Calculated properties

Pt3Sn2Sb (space group Cmcm, #63)
functional: r²SCAN
Pt–Sb nearest-neighbor distance: 2.73 Å
nearest-neighbour spacing d(Pt–Pt): 2.74 Å
Pt–Sn nearest-neighbor distance: 2.75 Å